First-principles data

Q: What does r2SCAN+U give for AlCrSbO6 (No. 102)?
A: The in-plane (ab) electron effective mass is 4.1 m_0.

Task: estimate the r2SCAN+rVV10 result for lithium mercury uranium chloride (LiHgUCl$_6$) (No. 149).
Answer: in-plane (ab) electron effective mass 30 m_0